According to r²SCAN, Ag1 Mg1 O4 P1 in I-4, no. 82 has a Raman shift Δν̃ of the most intense peak of 975 cm^-1, a % of total integrated Raman intensity in the dominant peak of 39, a Raman efficiency (strongest line) of 46 ×10⁻⁹ per cm per sr, a total Raman efficiency S_tot of 120 ×10⁻⁹ per cm per sr and an average electronic permittivity εel of 2.64.
At the r²SCAN level, CaBi2O6 in P-31m shows a Raman shift Δν̃ of the most intense peak of 578 cm^-1, a % of total integrated Raman intensity in the dominant peak of 85, a Raman efficiency (strongest line) of 1200 ×10⁻⁹ per cm per sr, a total Raman efficiency S_tot of 1400 ×10⁻⁹ per cm per sr and an average electronic permittivity εel of 4.28.